Computed values

We ran r2SCAN+U on Ca3Mn2Si3O12 [#88] and found that its cell volume (160 atoms) is 1758 Å³.
When B2 LuPd is calculated with r2SCAN meta-GGA, the unit-cell volume (Z = 1) is 39.86 Å³.
When Tl3Cr2PuS6 [#12] is calculated with r2SCAN meta-GGA, the cell volume V is 545.3 Å³ and the number of atoms in the cell is 24.
We ran PET-OMat-S (machine-learned potential) on InAl3P2Sb2 [P3m1] and found that its conventional cell volume is 214.2 Å³ and its number of formula units Z is 1.